DFT results

According to r²SCAN+rVV10, UO2(OH)2·H2O (C2/c, #15) has a unit-cell volume of 435.2 Å³ and a number of formula units Z of 4.

According to DFT-r2SCAN, ZrCuHg2 (F-43m, #216) has a unit cell volume of 299.8 Å³ and a number of atoms in the cell of 16.

At the r²SCAN+rVV10 level, MgAs2Te4 (R-3m, #166) shows a cell volume (hexagonal axes, 21 atoms) of 586.1 Å³.

At the PET-OMAD-S (machine-learned potential) level, Ta2NbC3 (P-3m1, #164) shows a cell volume (Z = 1) of 65.85 Å³.

According to DFT-r2SCAN, Na2Au (Fm-3m, #225) has a cell volume V (12 atoms) of 332.0 Å³.

According to PET-MAD-S 1.6 (machine-learned potential), Zr3RhIn3Ge2 (P-62m, #189) has a conventional cell volume (Z = 1) of 175.3 Å³.

According to GFN1-xTB (tight binding), Si3Ge2Sn (P3m1) has a unit cell volume of 145.9 Å³, a number of atoms in the cell of 6 and a volume per atom of 24.32 Å³.

At the SevenNet-l3i5 (machine-learned potential) level, Na3CdF6 (R3) shows a cell volume (hexagonal axes) of 446.0 Å³ and a number of formula units Z of 3.